Ba$_{6}$PPd$_{2}$ in Pnnm, orthorhombic by r²SCAN => energy above the ground-state hull 54 meV atom⁻¹, cohesion energy 3.24 eV per atom, density of states at the Fermi level 0.53 per eV per atom, unenhanced Sommerfeld coefficient γ 11.16 mJ/(mol K²), ρ 4.25 g/cm^3
Nb2ZrS4Te2 in P-3m1 by PBEsol+DMFT => coefficient of the T-linear term in the electronic heat capacity 19.557 mJ/(mol K²)